First-principles data

Formula & Symmetry & Method & Remark & Grüneisen constant γ at 300 K \\
\hline
HfAu$_{2}$Al & Fm$\bar{3}$m & PBEsol & doubtful & 2.359 \\